[r²SCAN] Zr10MnSb5 (I422, No. 97): formation energy relative to the convex hull = 0.0 meV/atom, energy of cohesion = 5.27 eV atom⁻¹, density of states at the Fermi level = 0.68 per eV per atom, unenhanced Sommerfeld coefficient γ = 25.8 mJ/(mol K²), crystal density = 7.49 g cm⁻³, formation enthalpy with spin-orbit coupling = -0.713 eV atom⁻¹
[r²SCAN] NiCu5Zn2 (P4/mmm, No. 123): formation energy relative to the convex hull = 23 meV/atom, energy of cohesion = 3.46 eV atom⁻¹, density of states at the Fermi level = 0.37 per eV per atom, unenhanced Sommerfeld coefficient γ = 6.96 mJ/(mol K²), crystal density = 8.98 g cm⁻³
[r²SCAN] ScRu5Ga6 (Immm, No. 71): formation energy relative to the convex hull = 48 meV/atom, energy of cohesion = 4.79 eV atom⁻¹, density of states at the Fermi level = 0.43 per eV per atom, unenhanced Sommerfeld coefficient γ = 12.1 mJ/(mol K²), crystal density = 9.48 g cm⁻³
[r²SCAN] CaCuGe (P63/mmc, No. 194): formation energy relative to the convex hull = 28 meV/atom, energy of cohesion = 3.77 eV atom⁻¹, density of states at the Fermi level = 0.49 per eV per atom, unenhanced Sommerfeld coefficient γ = 3.45 mJ/(mol K²), crystal density = 4.75 g cm⁻³
[r²SCAN] ZrNiRhAl (F-43m): formation energy relative to the convex hull = 57 meV/atom, energy of cohesion = 5.63 eV atom⁻¹, density of states at the Fermi level = 0.22 per eV per atom, unenhanced Sommerfeld coefficient γ = 2.08 mJ/(mol K²), crystal density = 7.76 g cm⁻³
[r²SCAN] CoRhPd (Cmcm): formation energy relative to the convex hull = 20 meV/atom, energy of cohesion = 4.76 eV atom⁻¹, density of states at the Fermi level = 0.67 per eV per atom, unenhanced Sommerfeld coefficient γ = 4.77 mJ/(mol K²), crystal density = 11.04 g cm⁻³
[r²SCAN] PtAuBi (F-43m, No. 216): formation energy relative to the convex hull = 96 meV/atom, energy of cohesion = 3.88 eV atom⁻¹, density of states at the Fermi level = 0.38 per eV per atom, unenhanced Sommerfeld coefficient γ = 2.67 mJ/(mol K²), crystal density = 14.72 g cm⁻³, formation enthalpy with spin-orbit coupling = 0.014 eV atom⁻¹
[r²SCAN] Fe6Ge5 (C2/m, No. 12): formation energy relative to the convex hull = 103 meV/atom, energy of cohesion = 4.26 eV atom⁻¹, density of states at the Fermi level = 0.42 per eV per atom, unenhanced Sommerfeld coefficient γ = 10.8 mJ/(mol K²), crystal density = 8.00 g cm⁻³
[r²SCAN] CaNiPt2 (R-3m): formation energy relative to the convex hull = 68 meV/atom, energy of cohesion = 5.23 eV atom⁻¹, density of states at the Fermi level = 0.59 per eV per atom, unenhanced Sommerfeld coefficient γ = 5.56 mJ/(mol K²), crystal density = 11.92 g cm⁻³, formation enthalpy with spin-orbit coupling = -0.688 eV atom⁻¹
[r²SCAN] Fe4Rh3Pt (Pmma, No. 51): formation energy relative to the convex hull = 45 meV/atom, energy of cohesion = 5.30 eV atom⁻¹, density of states at the Fermi level = 0.77 per eV per atom, unenhanced Sommerfeld coefficient γ = 14.56 mJ/(mol K²), crystal density = 11.11 g cm⁻³, formation enthalpy with spin-orbit coupling = -0.212 eV atom⁻¹
[r²SCAN] Sc10RuZn3 (P63/mmc, No. 194): formation energy relative to the convex hull = 3 meV/atom, energy of cohesion = 3.94 eV atom⁻¹, density of states at the Fermi level = 0.71 per eV per atom, unenhanced Sommerfeld coefficient γ = 23.2 mJ/(mol K²), crystal density = 4.20 g cm⁻³
[r²SCAN] Ti2Ta4Nb5 (P-1, No. 2): formation energy relative to the convex hull = 24 meV/atom, energy of cohesion = 6.65 eV atom⁻¹, density of states at the Fermi level = 1.36 per eV per atom, unenhanced Sommerfeld coefficient γ = 35.3 mJ/(mol K²), crystal density = 10.86 g cm⁻³, formation enthalpy with spin-orbit coupling = 0.017 eV atom⁻¹
[r²SCAN] Ba2Pt4AuAs3 (P-4m2): formation energy relative to the convex hull = 111 meV/atom, energy of cohesion = 4.62 eV atom⁻¹, density of states at the Fermi level = 0.43 per eV per atom, unenhanced Sommerfeld coefficient γ = 10.1 mJ/(mol K²), crystal density = 11.47 g cm⁻³, formation enthalpy with spin-orbit coupling = -0.709 eV atom⁻¹
[r²SCAN] Sr3Ni6As2P4 (Immm): formation energy relative to the convex hull = 50 meV/atom, energy of cohesion = 4.33 eV atom⁻¹, density of states at the Fermi level = 0.60 per eV per atom, unenhanced Sommerfeld coefficient γ = 21.3 mJ/(mol K²), crystal density = 5.69 g cm⁻³
[r²SCAN] Sr4Hf3IrO12 (P-1, No. 2): formation energy relative to the convex hull = 10 meV/atom, energy of cohesion = 6.56 eV atom⁻¹, density of states at the Fermi level = 0.09 per eV per atom, unenhanced Sommerfeld coefficient γ = 4.0 mJ/(mol K²), crystal density = 7.93 g cm⁻³, formation enthalpy with spin-orbit coupling = -3.199 eV atom⁻¹
[r²SCAN] DyFe2Ge2 (I4/mmm, No. 139): formation energy relative to the convex hull = 0.0 meV/atom, density of states at the Fermi level = 0.32 per eV per atom, unenhanced Sommerfeld coefficient γ = 3.70 mJ/(mol K²), crystal density = 8.39 g cm⁻³, total magnetic moment μ_tot excluding 4f electrons = 5.28 μB per formula unit